formula, space group, case, theory, remark, result
Pt, I4/mmm, -, r2SCAN meta-GGA, -, single-crystal elastic constant C11 291 GPa; single-crystal elastic constant C12 271 GPa; single-crystal elastic constant C13 194 GPa; single-crystal elastic constant C33 518 GPa; single-crystal elastic constant C44 107 GPa; single-crystal elastic constant C66 151 GPa
NaMgH₃ (sodium magnesium hydride), Pnma, (101) facet, r2SCAN meta-GGA, -, surface energy γ 0.51 J m⁻²
Sr₂ZnO₃, Immm, -, r2SCAN meta-GGA, -, B0 103 GPa
Zr₆PtSb₂, P-62m, -, PBEsol + spin-orbit coupling, -, superconducting energy gap 0.023 meV; London penetration depth λL 72 nm; coherence length ξ 2300 nm; renormalized Sommerfeld coefficient γ0(1 + λep) 20 mJ/(K² mol of formula units); D(EF) including both spins 0.70 per eV per atom; plasma frequency ωp 3.2 eV
Ba₃Sn₂Sb₂, C2/m, -, r2SCAN+rVV10, -, bulk-to-shear modulus ratio 1.86; P-wave velocity VP 3.26 km/s; S-wave velocity VS 1.83 km/s; vm 2.03 km/s; Debye temperature (ΘD) 180 K; theoretical minimum κL 0.34 W/(m·K)
BaSiF₆ (barium fluorosilicate), R-3m, "uniaxially strained by +3% along [0001], zero transverse strain", HSE06 hybrid DFT, -, theoretical Eg 9.78 eV
LaYAuSi₃, Fmmm, "neutral Y vacancy, calculated in a cell of 24 atoms", mTASK, -, D(E) averaged from about 0.4 eV below to about 0.4 eV above EF 0.311 states/eV per atom
Na₂YbGeO₄, I-42m, -, r2SCAN meta-GGA, -, energy above the convex hull 146 meV/atom; E_coh per atom 4.62 eV/atom; density ρ 4.95 g/cm^3; SOC-corrected formation energy -2.196 eV/atom
Ba₄Hf₃O₁₀, I4/mmm, -, HSE06 hybrid DFT, -, E_f -3.37 eV/atom
TaCo₅Ga₄, P4/mmm, -, r2SCAN meta-GGA, -, Ta-site Vzz -7.47 ×10²¹ V/m²; asymmetry parameter η of the Ta EFG tensor 0.91; size of the Ta NMR quadrupolar coupling CQ 573 MHz; position of the highest-frequency peak in the tantalum NQR spectrum 112 MHz
La₂P₄O₁₃ (lanthanum tetraphosphate), C222₁, -, HSE06 hybrid DFT, -, theoretical minimum vertical gap between the valence and conduction bands 7.39 eV; theoretical Eg^SOC 7.35 eV
SrGdCoO₄, I4mm, 155Gd Mössbauer spectrum, r2SCAN meta-GGA, -, gadolinium isomer shift δIS (rel. to source in SmPd₃ matrix) 0.60 mm/s; Gd quadrupole coupling constant -5.88 mm/s; Gd-site Vzz -13.3 ×10²¹ V/m²; asymmetry parameter η of the Gd EFG tensor 0.00
MgHgSi2As4, I-4, -, r2SCAN meta-GGA, -, gravimetric heat capacity (T = 300 K) 0.311 J/(g K)
HfTi₂NiPd₃As₄, Pm, -, r2SCAN meta-GGA, -, Pd 4d PDOS per atom integrated over occupied states 9.2; occupied Pd 4d band centre relative to EF -3.84 eV; As 4s PDOS per atom integrated over occupied states 1.6; occupied As 4s band centre relative to EF -12.12 eV; As 4p PDOS per atom integrated over occupied states 3.8; occupied As 4p band centre relative to EF -4.24 eV
C₄H₁₀N₄Se₂, P-1, under 4 GPa pressure, HSE06+BSE, -, binding energy Eb of the lowest-energy direct exciton 1.111 eV; index of refraction n at a wavelength of 589 nm accounting for electron-hole attraction 2.160
YTeBr, Pmmn, (001)-plane biaxial strain: +1%, HSE06+D3, -, atomic volume 35.9 A^3/atom
ZrTiCr₂SnGe, Pmc2₁, "double counting: fixed, bands: pbesol, kelvin: 600", "PBEsol+DMFT at 600 K with a fixed double counting, paramagnetic", -, "Eg (DMFT, paramagnetic) 0.0 eV; long-lived local magnetic moment (DMFT) 3.19 μB; instantaneous local moment from dynamical mean-field theory 3.54 μB"
Mg₂LuSbO₆, R3, lattice fixed to that of Mg₂ScSbO₆, SevenNet-0 (machine-learned potential), -, elastic stiffness constant C44 87.01 GPa; Poisson's ratio νH in the Hill approximation 0.302; longitudinal wave velocity of the polycrystalline aggregate 6.561 km/s; polycrystalline shear wave velocity 3.496 km/s; ΘD (elastic) 517.2 K
Pa-3 CoS2(100) on Pm-3m Cu3Au(100), -, -, r2SCAN+rVV10, -, W_sep 1.56 J m⁻²; shortest interfacial contact distance 2.30 Å; CPD -0.24 eV
CaScCr₂O₈, I-4m2, -, r2SCAN+U, -, mean imaginary part of the interband dielectric function from 800 to 2500 nm 0.76
CaCr2Se4, P2/m, -, r2SCAN meta-GGA, -, atomic volume 22.9 A^3/atom
PtS, P42/m, "Pt 4f core level, reference: platinum, in space group 225", r2SCAN meta-GGA, -, EB measured from E_VBM 71.79 eV; BE shift 0.72 eV; initial-state component of the XPS chemical shift -0.35 eV; relaxation contribution to the binding energy shift 1.07 eV
K2CuCl3F, Amm2, -, HSE06 hybrid DFT, -, theoretical minimum vertical gap between the valence and conduction bands 3.28 eV
NaTmO2, R-3m, temperature: 300, r2SCAN meta-GGA, -, "κL along the highest-κ direction at room temperature (r2SCAN, BTE) 14.22 W/(m·K); r2SCAN-BTE orientationally averaged lattice thermal conductivity at room temperature in the isotopically pure limit 11.11 W/(m·K); 4-phonon to total scattering rate ratio for heat-carrying modes (phonon BTE, r2SCAN, 300 K) 8.7 %; cutoff MFP giving half of the total lattice thermal conductivity at room temperature by the BTE with the r2SCAN meta-GGA 36.7 nm; lattice thermal conductivity κa at room temperature from r2SCAN BTE calculations 14.22 W/(m·K); lattice thermal conductivity along the b axis at room temperature (BTE, r2SCAN) 14.22 W/(m·K)"
NaRaIrH₆, F-43m, -, r2SCAN meta-GGA, -, energy above the convex hull 0.0 meV/atom; E_coh per atom 3.21 eV/atom; density ρ 5.85 g/cm^3; SOC-corrected formation energy -0.579 eV/atom
monoclinic yttrium oxyhydroxide, -, "(001) facet, terminated by O over H, from the bulk band edges", HSE06 hybrid DFT, -, surface ionization potential (IP) 5.57 eV
SrSeO3, P21/c, Li on Sr's site, HSE06 hybrid DFT, further charges may be stable, (+/0) CTL above the VBM 0.06 eV; (+/0) CTL below the CBM 5.83 eV; (0/-) CTL above the VBM 0.68 eV; (0/-) CTL below the CBM 5.21 eV
YSc₃, Imm2, -, r2SCAN meta-GGA, -, C_abs/V of a small sphere in water (400–700 nm) 19 μm²/μm³; C_abs/V of a small sphere in water (700–1350 nm) 5.8 μm²/μm³
Cs2SrCl4, I4/mmm, -, r2SCAN meta-GGA, -, density ρ 2.971 g/cm^3; average nearest-neighbor distance 2.993 Å; lattice constant a 5.629 Å; lattice parameter c 17.47 Å; mean distance between the strontium site and the 6 closest atoms 2.829 Å
F-43m GaSb(111)A/R-3 BiI₃(01-12) heterojunction, -, -, r2SCAN+rVV10 with HSE06 band edges, -, barrier height for holes going from GaSb to BiI₃ 1.79 eV; barrier height for electrons going from BiI₃ to GaSb 0.406 eV
Ca₂CdSb₂, Pnma, 300 K, r2SCAN+rVV10, -, a-axis κph within one 100 nm crystallite 0.47 W/(m·K); lattice thermal conductivity along the b axis within a single 100 nm grain 0.79 W/(m·K); phonon thermal conductivity in the c direction inside one 100 nm grain 0.53 W/(m·K)
Sc5Ni2Ag, I4/mcm, -, r2SCAN meta-GGA, -, Sc 3d projected DOS at the Fermi level (states/eV per Sc atom) 0.99; Ni 3d projected DOS at the Fermi level (states/eV per Ni atom) 0.26; Ag 4d projected DOS at the Fermi level (states/eV per Ag atom) 0.044